Compound, Space group, Method, Remark, Result
rutile CrO2, -, r2SCAN+U, -, cell volume V 56.88 Å³; number of atoms in the cell 6
Na2MnFeF6, "C2/m, no. 12", CHGNet 0.3.0 (machine-learned potential), not the ground state, cell volume V 253.1 Å³; number of atoms in the cell 20
NaCrF3 perovskite, P-1, r2SCAN+rVV10, -, cell volume V (Z = 4) 249.2 Å³
Fe5Co3NiPd, "Cm, no. 8", EAM (force field), -, cell volume V (20 atoms) 235.1 Å³